DFT results

Task: estimate the r2SCAN result for the (011) surface of MgB12C2 in Imma (ending in 2 B over Mg).
Answer: work function 4.64 eV

Task: estimate the r2SCAN result for the (100) Ba4AgZn3 surface in Pmm2, No. 25 (Ba2Zn2 termination above Ba2AgZn).
Answer: work function 2.68 eV

Task: estimate the r2SCAN+rVV10 result for the (105) surface of OsIr2 in I4/mmm.
Answer: work function 5.26 eV

Q: What does r2SCAN give for the (100) Ti4O3N surface in Pm-3m, No. 221 (Ti2ON termination above Ti2O2)?
A: The work function is 2.52 eV.

Q: What does HSEsol give for the (110) surface of Hf2CuGe in P21/m (9.0 Å film)?
A: The work function is 4.90 eV.

Q: What does r2SCAN give for the (001) ErRh2Si2 surface in I4/mmm, No. 139?
A: The work function is 2.94 eV.

Q: What does r2SCAN give for the (010) Ag3BiCd2O6 surface in C2/m, No. 12 (Cd termination above AgO2)?
A: The work function is 5.09 eV.

Q: What does r2SCAN give for the (011) Nb6Sn5 surface in Immm, No. 71 (2 Sn termination above 2 Nb)?
A: The work function is 4.62 eV.

Q: What does LDA give for the (110) MgScZr surface in I4mm, No. 107 (film thickness 11.3 Å)?
A: The work function is 2.95 eV.

Task: estimate the r2SCAN result for the (010) CaRuGa2 surface in Pnma, No. 62 (film thickness 10.2 Å).
Answer: work function 3.94 eV

Q: What does r2SCAN give for the (100) surface of YPdGa2Al4 in P4/mmm (ending in Ga2Al2 over YPdAl2)?
A: The work function is 4.73 eV.

Q: What does HSE06 give for the (111) Y2FeGa6 surface in Fm-3m, No. 225 (film thickness 14.8 Å) (remark: doubtful)?
A: The work function is 4.30 eV.

Task: estimate the r2SCAN result for the (100) surface of Nb5Bi in Cmmm (9.2 Å film).
Answer: work function 4.36 eV

Task: estimate the r2SCAN result for the (001) Ba2Si5N8 surface in Pmn2_1, No. 31 (Si termination above BaN2).
Answer: work function 2.90 eV

Q: What does r2SCAN give for the (100) surface of C15 LuRh2 in Fd-3m (ending in half a plane of Rh over Lu)?
A: The work function is 3.91 eV.

Q: What does r2SCAN give for the (100) YMg2Pd surface in Cmcm, No. 63 (YMg2Pd termination above YMg2Pd)?
A: The work function is 3.40 eV.